Simulation summary

Calculations on Na$_3$Sc$_2$V$_3$O$_{12}$ [Ia$\bar{3}$d] with r²SCAN + spin-orbit coupling yield a spin splitting ΔE$_{VB}$ of 0.00 meV, a VB spin-splitting coefficient α of 0.00 eV Å, a conduction band spin-splitting energy of 0.00 meV and a conduction band spin splitting parameter α$_c$ of 0.00 eV Å. Calculations on ordered MoTe$_{1.5}$Se$_{0.5}$ [P$\bar{6}$m2] with r²SCAN + spin-orbit coupling yield a spin splitting ΔE$_{VB}$ of 15 meV and a conduction band spin-splitting energy of 15 meV.